HSE06 with spin–orbit coupling gives holes in the valence band of Sr2PO3N [Pnma] a maximum power factor divided by relaxation time at 300 K of 16 ×10¹⁰ W/(m K² s), a maximum power factor divided by relaxation time at 600 K of 25 ×10¹⁰ W/(m K² s) and a maximum power factor divided by relaxation time at 900 K of 31 ×10¹⁰ W/(m K² s).

r2SCAN with spin–orbit coupling gives holes in ZnS2 [Pa-3] a maximum power factor divided by relaxation time at 300 K of 15 ×10¹⁰ W/(m K² s), a maximum power factor divided by relaxation time at 600 K of 40 ×10¹⁰ W/(m K² s) and a maximum power factor divided by relaxation time at 900 K of 69 ×10¹⁰ W/(m K² s).

HSE06 with spin–orbit coupling predicts that electrons in Cu2ZnSiS4 [Pmn21] has a maximum power factor divided by relaxation time at 300 K of 10 ×10¹⁰ W/(m K² s), a maximum power factor divided by relaxation time at 600 K of 31 ×10¹⁰ W/(m K² s) and a maximum power factor divided by relaxation time at 900 K of 55 ×10¹⁰ W/(m K² s).

r2SCAN with spin–orbit coupling gives holes in Ca2ZrTiSi2O10 [P-1] a maximum power factor divided by relaxation time at 300 K of 13 ×10¹⁰ W/(m K² s), a maximum power factor divided by relaxation time at 600 K of 25 ×10¹⁰ W/(m K² s) and a maximum power factor divided by relaxation time at 900 K of 28 ×10¹⁰ W/(m K² s).

r2SCAN with spin–orbit coupling gives holes in the valence band of V2AgLiO4F4 [P2/c] (remark: The holes are so heavy that they may hop rather than move in bands, which the calculation assumes) a maximum power factor divided by relaxation time at 300 K of 3.5 ×10¹⁰ W/(m K² s), a maximum power factor divided by relaxation time at 600 K of 4.6 ×10¹⁰ W/(m K² s) and a maximum power factor divided by relaxation time at 900 K of 5.2 ×10¹⁰ W/(m K² s).

HSE06 with spin–orbit coupling predicts that conduction electrons in Pb2SeO4F2 [C2/c] has a maximum power factor divided by relaxation time at 300 K of 18 ×10¹⁰ W/(m K² s), a maximum power factor divided by relaxation time at 600 K of 33 ×10¹⁰ W/(m K² s) and a maximum power factor divided by relaxation time at 900 K of 40 ×10¹⁰ W/(m K² s).

r2SCAN with spin–orbit coupling predicts that electrons in Cu2CdSiS4 [Pmn21] has a maximum power factor divided by relaxation time at 900 K with a Seebeck coefficient magnitude of at least 100 μV/K of 9.9 ×10¹⁰ W/(m K² s).

r2SCAN with spin–orbit coupling predicts that conduction electrons in Zr2La2O5Se2 [I4/mmm] has a maximum power factor divided by relaxation time at 300 K of 13 ×10¹⁰ W/(m K² s), a maximum power factor divided by relaxation time at 600 K of 26 ×10¹⁰ W/(m K² s) and a maximum power factor divided by relaxation time at 900 K of 38 ×10¹⁰ W/(m K² s).

HSE06 with spin–orbit coupling predicts that holes in the valence band of GaInMgSe4 [I-4] has a maximum power factor divided by relaxation time at 300 K of 11 ×10¹⁰ W/(m K² s), a maximum power factor divided by relaxation time at 600 K of 28 ×10¹⁰ W/(m K² s) and a maximum power factor divided by relaxation time at 900 K of 41 ×10¹⁰ W/(m K² s).

HSE06 with spin–orbit coupling predicts that conduction electrons in cubic double perovskite BiNaRb2F6 has a maximum power factor divided by relaxation time at 300 K of 8.3 ×10¹⁰ W/(m K² s), a maximum power factor divided by relaxation time at 600 K of 13 ×10¹⁰ W/(m K² s) and a maximum power factor divided by relaxation time at 900 K of 12 ×10¹⁰ W/(m K² s).

r2SCAN with spin–orbit coupling predicts that holes in the valence band of Pt2NiSe6 [C2/m] (remark: The undoped crystal's own electrons and holes change the coefficient by 10 μV/K or more up to 10²⁰ per cm³ at 300 K, up to 10²⁰ at 600 K and up to 10²¹ at 900 K, and the second set's often at heavier doping and lower temperature too. Those values, of which some even have their sign reversed, hang on the overlap, and on giving electrons and holes the same relaxation time. r2SCAN can close a real gap. HSE06 gives these bands a gap of 0.11 eV) has a maximum power factor divided by relaxation time at 300 K of 2.8 ×10¹⁰ W/(m K² s), a maximum power factor divided by relaxation time at 600 K of 6.6 ×10¹⁰ W/(m K² s) and a maximum power factor divided by relaxation time at 900 K of 8.0 ×10¹⁰ W/(m K² s).

HSE06 with spin–orbit coupling predicts that holes in the valence band of hexagonal La2O2S has a maximum power factor divided by relaxation time at 300 K with a Seebeck coefficient magnitude of at least 100 μV/K of 9.7 ×10¹⁰ W/(m K² s).

r2SCAN with spin–orbit coupling predicts that conduction electrons in AgSr2O2F [R-3m] has a maximum power factor divided by relaxation time at 600 K of 11 ×10¹⁰ W/(m K² s) and a maximum power factor divided by relaxation time at 900 K of 21 ×10¹⁰ W/(m K² s).

HSE06 with spin–orbit coupling predicts that conduction electrons in Rh2O3(III)-type In2O3 has a maximum power factor divided by relaxation time at 300 K of 1.9 ×10¹⁰ W/(m K² s), a maximum power factor divided by relaxation time at 600 K of 5.2 ×10¹⁰ W/(m K² s) and a maximum power factor divided by relaxation time at 900 K of 9.4 ×10¹⁰ W/(m K² s).

r2SCAN with spin–orbit coupling gives conduction electrons in MoCa3O6 [P21/c] a maximum power factor divided by relaxation time at 300 K of 13 ×10¹⁰ W/(m K² s), a maximum power factor divided by relaxation time at 600 K of 28 ×10¹⁰ W/(m K² s) and a maximum power factor divided by relaxation time at 900 K of 33 ×10¹⁰ W/(m K² s).

HSE06 with spin–orbit coupling predicts that conduction electrons in hexagonal LaBr3 has a maximum power factor divided by relaxation time at 300 K of 4.0 ×10¹⁰ W/(m K² s) and a maximum power factor divided by relaxation time at 900 K of 20 ×10¹⁰ W/(m K² s).